DFT results

At the SevenNet-l3i5 (machine-learned potential) level, KErO2 [R-3m] shows a cell volume (hexagonal axes) of 192.8 Å³ and a number of atoms in the cell of 12.
According to r²SCANh, NaPrFeAlO6 [P21/m] has a unit cell volume of 205.0 Å³ and a number of formula units Z of 2.
According to MACE-MPA-0 (machine-learned potential), Sc2InGaO6 [R3] has a cell volume (hexagonal axes) of 354.3 Å³ and a number of formula units Z of 3.
At the DFT (LDA) level, Cd3ZnSTe3 [P3m1] shows a unit cell volume of 235.3 Å³ and a number of atoms in the cell of 8.
At the r²SCAN+rVV10 level, ZnNi2F6 [P-31m] shows a volume of the unit cell (Z = 1) of 97.65 Å³ and a volume per atom of 10.85 Å³.
At the PET-MAD-S 1.6 (machine-learned potential) level, Si2GeSn [R3m] shows a cell volume (hexagonal axes) of 289.7 Å³, a number of formula units Z of 3 and a volume per atom of 24.14 Å³.
At the r²SCAN+rVV10 level, Li2SnGeS4 [I-42m] shows a volume of the conventional unit cell (16 atoms) of 321.3 Å³.
At the PET-OMAD-S (machine-learned potential) level, β-Ge3N4 shows a cell volume (Z = 2) of 173.1 Å³ and a volume per atom of 12.37 Å³.
At the r²SCAN+rVV10 level, TlSnF3 [Amm2] shows a volume of the conventional unit cell of 195.5 Å³ and a number of formula units Z of 2.
According to rev-vdW-DF2, Ge2SbAsTe5 [P3m1] has a volume of the conventional unit cell (Z = 1) of 259.6 Å³ and a volume per atom of 28.84 Å³.
At the r²SCAN+SOC level, CaMgIn [I4/mmm] shows a unit-cell volume (12 atoms) of 336.6 Å³.
According to SevenNet-l3i5+D3(BJ) (machine-learned potential), BaOsF6 [R-3] has a cell volume (hexagonal axes, 24 atoms) of 347.5 Å³.
According to DFT (r2SCAN), VCrC2 [R-3m] has a unit-cell volume (hexagonal axes, 12 atoms) of 106.7 Å³.
At the r²SCAN+rVV10 level, Pt2H [Cm] shows a unit cell volume of 143.0 Å³ and a number of atoms in the cell of 12.
At the optB88-vdW level, Hf2Ta2CN3 [P4mm] shows a cell volume V (Z = 1) of 91.50 Å³.
According to DFT (r2SCAN), full-Heusler Ru2TiSi has a volume of the unit cell (Z = 4) of 211.7 Å³ and a volume per atom of 13.23 Å³.
According to DFT (r2SCAN), Zr2TiNb3 [P-6m2] has a unit cell volume (6 atoms) of 116.4 Å³.
According to DFT-PBEsol, TiPd3 [Pmmn] has a unit-cell volume of 116.4 Å³ and a number of formula units Z of 2.
At the hybrid DFT (HSE06) level, TiSiO4 [I41md] shows a unit cell volume (Z = 4) of 216.3 Å³.
According to DFT (r2SCAN), Zr8CN2 [C2/m] has a cell volume (22 atoms) of 396.2 Å³.
According to r²SCAN+U, NiMoO3 [R3c] has a cell volume (hexagonal axes, Z = 6) of 323.1 Å³ and a volume per atom of 10.77 Å³.
According to DFT-PBEsol, ScTaO4 [Cmmm] has a unit cell volume of 142.0 Å³ and a number of atoms in the cell of 12.
At the DFT (r2SCAN) level, ZrNiZn [P-62m] shows a unit cell volume (9 atoms) of 138.6 Å³ and a volume per atom of 15.40 Å³.
According to DFT-PBEsol, GeSc2Te4 [I-4m2] has a volume of the conventional unit cell of 388.9 Å³ and a number of atoms in the cell of 14.
According to PET-OMAD-S (machine-learned potential), YSc2InC [P4/mmm] has a unit cell volume (Z = 1) of 99.36 Å³.
At the r²SCANh level, RbLuW2O8 [C2/c] shows a cell volume V (Z = 4) of 624.5 Å³ and a volume per atom of 13.01 Å³.
At the DFT (r2SCAN) level, Mo2WRu4Co [C2/m] shows a unit-cell volume (Z = 2) of 223.6 Å³ and a volume per atom of 13.98 Å³.
According to r²SCAN+rVV10, TiRhNi2 [I4/mmm] has a unit cell volume of 98.28 Å³ and a number of atoms in the cell of 8.
At the DFT-PBEsol level, NbIn [I41/amd] shows a cell volume of 152.8 Å³ and a number of formula units Z of 4.
According to DFT-PBEsol, SrLa2SnO6 [R-3] has a cell volume V (hexagonal axes, 30 atoms) of 465.3 Å³.
At the DFT-PBEsol level, Cd5Se2Te3 [Cm] shows a volume of the conventional unit cell of 633.9 Å³ and a number of formula units Z of 2.
According to r²SCAN+U, Fe2Ga2VO8 [Cm] has a unit cell volume of 292.8 Å³, a number of atoms in the cell of 26 and a volume per atom of 11.26 Å³.